Simulation summary

VWN$_{2}$ (P-62m) was studied in PBEsol+DMFT, where its electronic specific heat coefficient equals 5.836 mJ/(mol K²).
A (111) film of Pt (about 9 Å thick, with Pd for the outermost Pt) was studied in PBEsol+DMFT, where its electronic specific heat coefficient equals 5.685 mJ/(mol K²).
Hf$_{2}$Co (I4/mcm) was studied in PBEsol+DMFT, where its electronic specific heat coefficient equals 8.409 mJ/(mol K²).
NbW(111) (Fd-3m) (d$_{slab}$ = 7.4 Å) was studied in PBEsol+DMFT, where its electronic specific heat coefficient equals 5.258 mJ/(mol K²).
Within PBEsol+DMFT, Ni4AgSe8 (F-43m) is found to have an electronic specific heat coefficient of 25.04 mJ/(mol K²).
ScCoSiC (Pmc2$_{1}$) was studied in PBEsol+DMFT, where its electronic specific heat coefficient equals 6.972 mJ/(mol K²).
Within PBEsol+DMFT, Fe$_{2}$PdAl$_{2}$B$_{2}$(100) (Cmmm) (d$_{slab}$ = 5.8 Å) is found to have an electronic specific heat coefficient of 40.971 mJ/(mol K²).
Within PBEsol+DMFT, Hf$_{2}$RuZn (P4/mmm) is found to have an electronic specific heat coefficient of 3.636 mJ/(mol K²).
Within PBEsol+DMFT, Zr$_{2}$FeRh (Cmmm) is found to have an electronic specific heat coefficient of 17.004 mJ/(mol K²).
Within PBEsol+DMFT, HfZnPd$_{6}$ (P4/mmm) is found to have an electronic specific heat coefficient of 10.560 mJ/(mol K²).
V$_{3}$S$_{2}$Se$_{3}$Te (Cm) was studied in PBEsol+DMFT, where its electronic specific heat coefficient equals 45.369 mJ/(mol K²).
Y$_{6}$MnAs$_{2}$(10-10) (P-62m) (d$_{slab}$ = 13.5 Å) was studied in PBEsol+DMFT, where its electronic specific heat coefficient equals 36.522 mJ/(mol K²).
Within PBEsol+DMFT, RhPtAgAl (F-43m) (under an applied pressure of 10 GPa) is found to have an electronic specific heat coefficient of 5.060 mJ/(mol K²).
Within PBEsol+DMFT, Ni6Au3Zn2Cu (C2/m) is found to have an electronic specific heat coefficient of 81.14 mJ/(mol K²).
Nb$_{4}$CN$_{3}$ (Pmm2) was studied in PBEsol+DMFT, where its electronic specific heat coefficient equals 8.880 mJ/(mol K²).
Within PBEsol+DMFT, AgNi$_{2}$Pd$_{2}$Sn (Imm2) is found to have an electronic specific heat coefficient of 39.360 mJ/(mol K²).
A (100) film of CoPt2Ni4 (about 8 Å thick (on the ordered crystal's own axes)) was studied in PBEsol+DMFT, where its electronic specific heat coefficient equals 189.98 mJ/(mol K²).
W$_{2}$CoNi(010) (C2/m) (d$_{slab}$ = 5.5 Å) was studied in PBEsol+DMFT, where its electronic specific heat coefficient equals 18.212 mJ/(mol K²).
tricobalt nitride (Co3N) (P6$_{3}$22) was studied in PBEsol+DMFT, where its electronic specific heat coefficient equals 41.68 mJ/(mol K²).
NiBiNO (P4/nmm) (under an applied pressure of 6 GPa) was studied in PBEsol+DMFT, where its electronic specific heat coefficient equals 2.160 mJ/(mol K²).
Within PBEsol+DMFT, Cr$_{2}$Ru$_{3}$Ga (P4/mmm) is found to have an electronic specific heat coefficient of 46.074 mJ/(mol K²).
La4Al3FeC4N4 (I-42m) was studied in PBEsol+DMFT, where its electronic specific heat coefficient equals 33.17 mJ/(mol K²).
Co4NiPd3 (R-3m) was studied in PBEsol+DMFT, where its electronic specific heat coefficient equals 334.40 mJ/(mol K²).
Within PBEsol+DMFT, Ti$_{2}$CrIr$_{2}$CuGa$_{2}$ (P-4m2) (P-4m2 ordering, 67% unlike pairs) is found to have an electronic specific heat coefficient of 14.848 mJ/(mol K²).